r2SCAN gives YRhAl5 intermetallic in No. 123 a states at the Fermi level per eV per atom of its element (Y 4d) of 0.42, a states at the Fermi level per eV per atom of its element (Rh 4d) of 0.24 and a states at the Fermi level per eV per atom of its element (Al 3p) of 0.20.
r2SCAN gives Pd4AgAu5 intermetallic in No. 123 a states at the Fermi level per eV per atom of its element (Pd 4d) of 0.40, a states at the Fermi level per eV per atom of its element (Ag 4d) of 0.036 and a states at the Fermi level per eV per atom of its element (Au 5d) of 0.15.
r2SCAN gives Ba2Au7Zn intermetallic in No. 115 a states at the Fermi level per eV per atom of its element (Ba 5d) of 0.42, a states at the Fermi level per eV per atom of its element (Au 5d) of 0.062 and a states at the Fermi level per eV per atom of its element (Zn 3d) of 0.004.
r2SCAN+rVV10 predicts that the strontium tin phosphide SrSnP in No. 129 has a states at the Fermi level per eV per atom of its element (Sr 4d) of 0.10, a states at the Fermi level per eV per atom of its element (Sn 5s) of 0.044, a states at the Fermi level per eV per atom of its element (Sn 5p) of 0.35 and a states at the Fermi level per eV per atom of its element (P 3p) of 0.30.
r2SCAN predicts that Y4AgAl12 intermetallic in No. 229 has a states at the Fermi level per eV per atom of its element (Y 4d) of 0.54, a states at the Fermi level per eV per atom of its element (Ag 4d) of 0.063 and a states at the Fermi level per eV per atom of its element (Al 3p) of 0.20.
r2SCAN predicts that Mg3AgAu2 intermetallic in No. 164 has a states at the Fermi level per eV per atom of its element (Ag 4d) of 0.025 and a states at the Fermi level per eV per atom of its element (Au 5d) of 0.042.
r2SCAN gives Ni2PdPt intermetallic in No. 47 a states at the Fermi level per eV per atom of its element (Ni 3d) of 1.62, a states at the Fermi level per eV per atom of its element (Pd 4d) of 0.62 and a states at the Fermi level per eV per atom of its element (Pt 5d) of 0.57.
r2SCAN gives LaCu2GaSn in P4/nmm a states at the Fermi level per eV per atom of its element (Sn 5p) of 0.36.
r2SCAN gives Sr2Mg3Ir2 intermetallic in No. 12 a states at the Fermi level per eV per atom of its element (Sr 4d) of 0.40 and a states at the Fermi level per eV per atom of its element (Ir 5d) of 0.41.
r2SCAN gives Mg4PtAu intermetallic in No. 166 a states at the Fermi level per eV per atom of its element (Pt 5d) of 0.11 and a states at the Fermi level per eV per atom of its element (Au 5d) of 0.029.
r2SCAN gives Er6Zn23 in Fm-3m a states at the Fermi level per eV per atom of its element (Er 5d) of 0.72 and a states at the Fermi level per eV per atom of its element (Zn 3d) of 0.008.
r2SCAN predicts that TaAl28 intermetallic in No. 217 has a states at the Fermi level per eV per atom of its element (Ta 5d) of 1.37 and a states at the Fermi level per eV per atom of its element (Al 3p) of 0.28.